{"formula": "Li₃Mn₃CrO₈", "sg": "C2/m", "xc": "r2SCAN+U", "net moment per formula unit [μB]": 0.00}
{"formula": "Gd₃SnO", "sg": "Pm3̄m", "xc": "LDA", "remark": "other calculations of this phase find no net moment", "net moment per formula unit [μB]": 20.88}
{"formula": "GdRu₁₅RhGe₁₅", "sg": "R3", "xc": "r2SCAN", "remark": "the magnetic order is undecided", "net moment per formula unit [μB]": 7.30}
{"formula": "GeVI4", "sg": "C2/m", "xc": "r2SCAN+U+rVV10", "net moment per formula unit [μB]": 3.0}
{"formula": "In₁₅SbO₂₄", "sg": "R3", "xc": "HSE06", "net moment per formula unit [μB]": 0.00}
{"formula": "ErGaO3", "sg": "P63cm", "xc": "r2SCAN", "remark": "4f moments left out", "net moment per formula unit [μB]": 0.00}
{"formula": "KLuCu₃Ni₃(P₂O₇)₄", "sg": "P2", "xc": "r2SCAN+U", "net moment per formula unit [μB]": 0.00}
{"formula": "Cs₂AgF₄", "sg": "Cmce", "xc": "revPBE", "net moment per formula unit [μB]": 1.00}